r²SCAN predicts that CLa4OS2 (P2/m) has a nearest neighbours (La–C) of 2.65 Å, a nearest neighbours (La–O) of 2.68 Å and a nearest neighbours (La–S) of 2.94 Å.
r²SCAN predicts that Ni2PtSc4 (R-3m) has a nearest neighbours (Sc–Ni) of 2.68 Å and a nearest neighbours (Sc–Pt) of 2.79 Å.
r²SCAN gives AsBiSb2Sc4 (P2/m) a nearest neighbours (Sc–As) of 2.82 Å, a nearest neighbours (Sc–Sb) of 2.88 Å and a nearest neighbours (Sc–Bi) of 2.93 Å.
r2SCAN+rVV10 predicts that MnNiSe2 (P4/mmm) has a nearest neighbours (Mn–Se) of 2.61 Å and a nearest neighbours (Ni–Se) of 2.61 Å.
r2SCAN+rVV10 predicts that Ca6PtSb2 (P-62m) has a nearest neighbours (Ca–Pt) of 3.00 Å and a nearest neighbours (Ca–Sb) of 3.18 Å.
r²SCAN gives CsF6PbSc (P312) a nearest neighbours (Sc–F) of 2.03 Å, a nearest neighbours (Pb–F) of 2.45 Å and a nearest neighbours (Cs–F) of 3.04 Å.
r2SCAN+rVV10 predicts that C19H18OS (P-1) has a nearest neighbours (C–H) of 1.08 Å, a nearest neighbours (C–O) of 1.36 Å, a nearest neighbours (C–C) of 1.37 Å and a nearest neighbours (C–S) of 1.74 Å.
r²SCAN predicts that SrNiIrAs2 (I-4m2) has a nearest neighbours (Ir–As) of 2.42 Å, a nearest neighbours (Ni–As) of 2.42 Å and a nearest neighbours (Sr–As) of 3.29 Å.
r²SCAN gives Cl6CuK2Rh (Fm-3m) a nearest neighbours (Rh–Cl) of 2.38 Å, a nearest neighbours (Cu–Cl) of 2.45 Å and a nearest neighbours (K–Cl) of 3.42 Å.
r²SCAN gives Lu5O12Y3 (I2_12_12_1) a nearest neighbours (Lu–O) of 2.19 Å and a nearest neighbours (Y–O) of 2.23 Å.
r2SCAN+U gives NbNiO6Pt (P4_2nm) a nearest neighbours (Nb–O) of 1.95 Å, a nearest neighbours (Pt–O) of 1.95 Å and a nearest neighbours (Ni–O) of 2.02 Å.
r2SCAN+U gives Cl9Cs3Pu2Tl (C2/m) a nearest neighbours (Pu–Cl) of 2.72 Å, a nearest neighbours (Tl–Cl) of 3.06 Å and a nearest neighbours (Cs–Cl) of 3.62 Å.
r²SCAN predicts that Zr4Nb2In3C3 (C2/c) has a nearest neighbours (Nb–C) of 2.19 Å, a nearest neighbours (Zr–C) of 2.30 Å and a nearest neighbours (In–In) of 3.10 Å.
r²SCAN gives KO9S2V (P2_12_12_1) a nearest neighbours (S–O) of 1.43 Å, a nearest neighbours (V–O) of 1.55 Å and a nearest neighbours (K–O) of 2.64 Å.
r²SCAN predicts that Ni3Pt (I4/mmm) has a nearest neighbours (Ni–Ni) of 2.56 Å and a nearest neighbours (Ni–Pt) of 2.56 Å.
r²SCAN predicts that BaPtZn4 (Pmma) has a nearest neighbours (Pt–Zn) of 2.45 Å, a nearest neighbours (Zn–Zn) of 2.72 Å and a nearest neighbours (Ba–Pt) of 3.17 Å.
r²SCAN gives CuO12Ru3Sr4 (Im-3m) a nearest neighbours (Ru–O) of 1.91 Å, a nearest neighbours (Cu–O) of 2.02 Å and a nearest neighbours (Sr–O) of 2.78 Å.
r2SCAN+U gives SrCuZnF6 (C2) a nearest neighbours (Cu–F) of 1.90 Å, a nearest neighbours (Zn–F) of 2.00 Å and a nearest neighbours (Sr–F) of 2.43 Å.
r²SCAN predicts that Y2NiP2 (P63/mmc) has a nearest neighbours (Ni–P) of 2.27 Å and a nearest neighbours (Y–P) of 2.81 Å.
r²SCAN predicts that Er4FNa5O16Si4 (I-4) has a nearest neighbours (Si–O) of 1.62 Å, a nearest neighbours (Er–O) of 2.23 Å, a nearest neighbours (Na–O) of 2.30 Å and a nearest neighbours (Er–F) of 2.46 Å.
r²SCAN predicts that YCuF5 (C2/c) has a nearest neighbours (Cu–F) of 1.87 Å and a nearest neighbours (Y–F) of 2.16 Å.
r²SCAN gives CoGa4Ir5 (P4/mmm) a nearest neighbours (Ir–Ga) of 2.56 Å and a nearest neighbours (Co–Ir) of 2.61 Å.
r²SCAN gives Mg3Pt12Ti (P4/mmm) a nearest neighbours (Pt–Pt) of 2.74 Å, a nearest neighbours (Ti–Pt) of 2.74 Å and a nearest neighbours (Mg–Pt) of 2.76 Å.
r²SCAN predicts that BaZnF4 (Cmc21) has a nearest neighbours (Zn–F) of 1.96 Å and a nearest neighbours (Ba–F) of 2.64 Å.